Calculated properties

MgRhCuAu in No. 47 | DFT (r2SCAN) | elastic constant C44: 84.7 GPa | elastic constant C55: 84.9 GPa | elastic constant C66: 79.7 GPa
V3MoCu4Al4 in No. 107 | r2SCAN+SOC | theoretical E_gap: 0.0 eV
C10H4Br4N2 in No. 2 | r2SCAN+rVV10 | elastic constant C45: -0.1 GPa | elastic constant C46: 0.6 GPa | elastic constant C56: -2.0 GPa
monoclinic Nb2O5(001) with a cubic MgAg(110) overlayer | r2SCAN+rVV10 (remark: this method failed a lab check: work of separation) | work per unit area to separate the interface into two free surfaces: 1.04 J m-2
TiIr2Ga in I4/mmm | DFT (r2SCAN) | theoretical E_gap: 0.0 eV
Al2GeSe in No. 122 | r2SCAN + SOC | relaxation-time-normalized electrical conductivity of the undoped crystal parallel to the a axis at 900 K: 0.0012 ×10¹⁸ per Ω m s | undoped electrical conductivity over relaxation time along the c axis at 900 K: 0.0011 ×10¹⁸ per Ω m s
TmIrGe in No. 62 | DFT (r2SCAN) | total DOS at the Fermi energy calculated with SOC: 0.30 per eV per atom
Th4C3Sb in No. 166, spin-orbit: if heavy | the bands' velocities (r2SCAN, with PBEsol's spin-orbit correction) | unscreened free-carrier plasma energy (r2SCAN meta-GGA, any SOC correction included): 3.04 eV
Ca(H2PO4)2·H2O in P-1, (010) surface, ending in H over half a plane of O, H, O, H and O, from the bulk band edges | r2SCAN+rVV10 | E_vac − E_CBM: 1.6 eV
Hf4C2AsS in No. 187 | DFT (r2SCAN) (remark: metallic, and in good metals electrons carry most of the heat) | electronic thermal conductivity from the Wiedemann–Franz law at 300 K: 29 W/(m·K) | B/G: 1.46 | vl: 5.52 km/s | vt: 3.30 km/s | average sound velocity: 3.65 km/s | Debye temperature (ΘD): 438 K | minimum lattice thermal conductivity κ_min: 1.1 W/(m·K)
hexagonal lanthanum oxide, aluminum at the lanthanum position paired with aluminum at the lanthanum position (Al(La)–Al(La)) | hybrid DFT (HSE06) | metastable (-1/0) thermodynamic transition level above the valence band edge: 5.22 eV | metastable (-1/0) thermodynamic transition level below the conduction band edge: 0.08 eV
Ba2ZnB6O12 in P-1, electrons | r2SCAN + SOC | Seebeck coefficient (1e+18 cm⁻³ doping, 900 K): -578 uV/K | Seebeck coefficient (1e+19 cm⁻³ doping, 900 K): -380 uV/K | Seebeck coefficient (1e+20 cm⁻³ doping, 900 K): -190 uV/K | Seebeck coefficient (1e+21 cm⁻³ doping, 900 K): -40 uV/K
RbZnSbBr6 in No. 149 | r2SCAN+rVV10 | average Bader charge of Rb: 0.86 e | average Bader charge of Zn: 1.11 e | average Bader charge of Sb: 1.44 e | average Bader charge of Br: -0.57 e
largely disordered Al3Ru/amorphous Al2O3 stack, with 4.5 interfacial O atoms per nm² | DFT (r2SCAN) (remark: a learned potential made the glass; this method failed its lab check) | effective work function: 3.742 eV
Zr6IrAl2 in No. 189 | DFT (r2SCAN) | unscreened plasma frequency: 3.82 eV | Fermi velocity vF (rms): 3.20 ×10⁵ m/s | ρ0λ product: 11.8 ×10⁻¹⁶ Ω m² | minimum unscreened plasma frequency: 2.54 eV | maximum Drude plasma frequency: 5.55 eV | ρ0λ along the best axis: 6.56 ×10⁻¹⁶ Ω m²
Fe9Co7 in No. 221 | r2SCAN+DMFT at 600 K with a fixed double counting, paramagnetic, with an assumed rate for phonons | electrical resistivity at 600 K from dynamical mean-field theory: 80 micro-ohm cm | DMFT Seebeck coefficient at 600 K: -1.9 uV/K
CuGa11Se30(-121) slab in No. 1 | r2SCAN+rVV10 (remark: may be polar) | γ_surf: 0.3 J m-2
CdPb4S5 in No. 71 | DFT (LDA) | shear modulus (VRH average): 32.23 GPa | Young's modulus E in the Hill approximation: 83.47 GPa | ν_VRH: 0.295 | aggregate compressional wave velocity VP: 3.778 km/s | speed of sound (shear waves, polycrystal): 2.037 km/s
PdSb2 in Pa-3 | PBEsol + SOC | Drude plasma energy: 2.8 eV | RMS Fermi speed: 0.48 ×10⁶ m/s | total density of states at EF (spin up + spin down): 0.30 per eV per atom | electron-phonon coupling strength: 0.29 | electron–phonon transport coupling constant λtr: 0.28 | median phonon energy weighted by α_tr²F(ω)/ω: 12 meV
Ca2Ga2Sn in No. 65 | DFT (r2SCAN) | nearest-neighbour spacing d(Ga–Ga): 2.60 Å | shortest Ga–Sn distance: 3.04 Å | shortest Ca–Ga distance: 3.15 Å
cubic antiperovskite Na3OCl, chlorine vacancy defect (Vac(Cl)) | DD-RSH-CAM | (0/+1) thermodynamic transition level above the valence band edge: 4.45 eV | (0/+1) thermodynamic transition level below the conduction band edge: 1.53 eV | (-1/0) thermodynamic transition level above the valence band edge: 5.11 eV | (-1/0) thermodynamic transition level below the conduction band edge: 0.87 eV
ThCr2Si2-type BaRu2As2 in No. 139 | HISS | average DOS within approximately ±0.2 eV of the Fermi level: 0.240 states/eV per atom
PbGe(PO4)2 in No. 15 | DFT (r2SCAN) | shortest P–O distance: 1.52 Å | shortest Ge–O distance: 1.83 Å | shortest Pb–O distance: 2.58 Å
HfCuAl in No. 44 | DFT (r2SCAN) | volume-specific absorption cross-section σ_abs/V of a small sphere in H₂O (400–700 nm): 17 μm²/μm³ | volume-specific absorption cross-section σ_abs/V of a small sphere in H₂O (700–1350 nm): 6.3 μm²/μm³
Pd4Cu4Au in No. 139 | DFT (r2SCAN) | main component Vzz of the EFG tensor at Pd: -1.06 ×10²¹ V/m² | Pd quadrupolar coupling magnitude: 16.9 MHz | highest zero-field quadrupole resonance frequency of the Pd nuclei: 4.71 MHz | main component Vzz of the EFG tensor at Cu: -1.17 ×10²¹ V/m² | (Vxx − Vyy)/Vzz at the Cu site: 0.42
BaCuIn4 in No. 63 | DFT (r2SCAN) | elastic constant C11: 81.5 GPa | elastic constant C12: 28.5 GPa | elastic constant C13: 40.3 GPa | elastic constant C22: 81.1 GPa | elastic constant C23: 19.5 GPa | elastic constant C33: 79.7 GPa
CdHg5S2Se4 in No. 1, -0.5% (001) biaxial strain | PET-MAD-S 1.6 (machine-learned potential) (remark: without LO-TO splitting) | highest phonon wavenumber at q = 0 (without LO–TO splitting): 259 1/cm
Ca5Mg19Si12 in No. 189 | DFT (r2SCAN) | formation enthalpy: -0.3 eV/atom
WReSe3Te in No. 156 | r2SCAN+D3(BJ) | density: 9.451 g/cm³ | mean NN distance: 2.569 Å | length of lattice vector a: 3.351 Å | unit-cell edge length c: 26.54 Å | avg. NN distance at the Re site (6 neighbors): 2.600 Å
Ir4ZnB3 in No. 47 | DFT (r2SCAN) | average Bader charge of Ir: -0.37 e | average Bader charge of Zn: 0.61 e | average Bader charge of B: 0.29 e
Cd5ZnSe3Te3 in No. 156, antimony at the tellurium position (Sb(Te)) (site 2 of 3), 1 out of 9 | MACE-MPA-0 (machine-learned potential) | energy of substitution: 1.2 eV
BaIrRhP2 in No. 119 | hybrid DFT (HSE06) | theoretical E_gap: 0.0 eV